r2SCAN+U run on SrCoF4 in I4/mcm (remark: has imaginary modes) finished: most imaginary phonon frequency = -76 cm-1, highest phonon frequency = 511 cm-1, highest longitudinal phonon frequency at gamma = 511 cm-1